NaSrBiF6 (space group P3); r2SCAN; volume of the conventional unit cell (9 atoms) 123.3 Å³
YSc3Rh2 (space group Pmc2_1); r2SCAN; cell volume V (Z = 2) 252.0 Å³
brannerite-type magnesium metavanadate (space group C2/m); r²SCAN+D4; cell volume V 198.0 Å³; number of atoms in the cell 18
TlYZrS6 (space group Imm2); r²SCAN+rVV10; volume of the unit cell 415.1 Å³; number of atoms in the cell 18
Ca2Ag2CuNi7 (space group Pm); PBEsol; volume of the unit cell 163.8 Å³; number of formula units Z 1
Bi2Sb2Ga2Te9 (space group C2/m); r²SCAN+rVV10; unit cell volume (Z = 2) 963.8 Å³
K2TaSbO6 (space group P4/mmm); SevenNet-l3i5 (machine-learned potential); unit cell volume 130.3 Å³; number of atoms in the cell 10
L21 VNi2Ga; PBEsol; unit-cell volume 187.5 Å³; number of atoms in the cell 16
Cd5OTe4 (space group I-4m2); r2SCAN; unit-cell volume (Z = 2) 603.2 Å³; volume per atom 30.16 Å³
VNi3Se4 (space group Imm2); PBEsol; cell volume V 588.4 Å³; number of atoms in the cell 32
Rh2PtSn4 (space group R-3m); r2SCAN; unit-cell volume (hexagonal axes, 21 atoms) 427.4 Å³
AuAgCu6In4 (space group P3m1); r2SCAN; volume of the unit cell (Z = 1) 191.7 Å³; volume per atom 15.97 Å³
Rb5Sb2As2 (space group C2/m); r2SCAN; unit cell volume (Z = 2) 726.5 Å³
Cd3SSeTe (space group Imm2); PET-OMAD-S (machine-learned potential); unit cell volume (Z = 2) 346.0 Å³
Mg2NbAu3 (space group P4/mmm); HSE06; unit cell volume 104.7 Å³; number of formula units Z 1
gold diantimonide (AuSb2) (space group Pnnm); PBEsol; unit cell volume (6 atoms) 155.4 Å³; volume per atom 25.90 Å³